First-principles data

We ran r2SCAN+U on Mg2MnWO6 in No. 2 and found that its maximum local magnetic moment is 4.12 μ_B, its magnetization is 0.00 T and its energy gain of the FM state over the most stable alternative spin configuration is -2 meV per magnetic atom.
When RuRh2Pt6 in No. 12 is calculated with DFT (r2SCAN), the largest local spin moment inside an integration sphere is 1.14 μ_B.
We ran DFT (r2SCAN) on Ca3P4 in No. 43 and found that its theoretical min. direct gap is 1.31 eV.
We ran r2SCAN+rVV10 on cubic CuI (100)/monoclinic NdSe2 (100) and found that its work of separation per unit area is 0.723 J/m², its shortest distance across the interface is 2.48 Å and its interface dipole is 0.244 eV.
We ran DFT (r2SCAN) on BaRhIrSi2 in I-4m2 and found that its cell volume per atom is 20.6 A^3/atom.
When La3Au4In7 in No. 12 is calculated with DFT (r2SCAN), the density of electronic states at ε_F is 0.37 per eV per atom.
When Y4Ni3Ge in Pmm2 is calculated with DFT (r2SCAN), the Bader volume averaged over Y sites is 17.0 Å3, the Bader volume averaged over Ni sites is 24.0 Å3 and the Bader volume averaged over Ge sites is 27.5 Å3.
When the point defect Vac(Mg)[0] in Mg2MnN2 in No. 73 is calculated with r2SCAN+rVV10, the net magnetic moment of the vacancy supercell relative to the pristine supercell is 2 μ_B.
We ran DFT (r2SCAN) on Y6Rh5Ga in No. 71 and found that its width of the hyperbolic region is 0.00 eV and its avg. Im ε_inter for λ from 800 to 2500 nm is 30.
When LiEuCo4P4 in No. 123 is calculated with DFT (r2SCAN), the main component V_zz of the EFG tensor at Li is -0.06 ×10²¹ V/m², the lithium electric field gradient (EFG) asymmetry parameter is 0.00, the magnitude of C_Q(Li) is 0.059 MHz, the maximum lithium nuclear quadrupole resonance (NQR) frequency is 0.029 MHz, the main component V_zz of the EFG tensor at Eu is -4.00 ×10²¹ V/m² and the europium electric field gradient (EFG) asymmetry parameter is 0.00.
We ran r2SCAN+rVV10 on hexagonal Sr (10-10)/hexagonal GaN (10-10) and found that its shortest distance across the interface is 2.42 Å and its interface dipole is -1.84 eV.
We ran DFT (r2SCAN) on ordered Hg0.5Zn0.5S in No. 31 and found that its highest LO frequency of the IR-active modes is 327 cm-1.